First-principles data

| compound | space group | method | result |
|---|---|---|---|
| ZrTiSi4 | Amm2 | GGA-PBEsol | conventional cell volume 181.5 Å³; number of formula units Z 2; volume per atom 15.13 Å³ |
| F6 Ni2 Pd1 | P-31m | r2SCAN+rVV10 | cell volume V (Z = 1) 105.6 Å³ |
| Ti2NbV2Fe | C2/m | PET-OMat-S (machine-learned potential) | volume of the conventional unit cell (Z = 2) 183.1 Å³ |
| Co1 Dy2 Rh1 Zn2 | Pnma | GGA-PBE | volume of the conventional unit cell 436.8 Å³; number of formula units Z 4; volume per atom 18.20 Å³ |
| N1 Na1 Zn1 | P63/mmc | r²SCAN | cell volume V (6 atoms) 81.06 Å³ |
| La1 S2 Tl1 | R-3m | HSE06 | cell volume (hexagonal axes, Z = 3) 353.5 Å³ |
| V4Mo3Ru | P4/mmm | GGA-PBEsol | unit cell volume (8 atoms) 110.5 Å³ |
| In1 Lu2 Ni4 Si3 | P-4m2 | GGA-PBEsol | volume of the unit cell 150.6 Å³; number of formula units Z 1 |